r2SCAN meta-GGA gives Hf2ReMn3 intermetallic (R-3m) (remark: another spin order may be lower) a net moment of 4.33 μB/formula unit.
WC gives Ba2CrO3F (P4/nmm) (remark: other calculations of this phase find no net moment) a net moment of 3.00 μB/formula unit.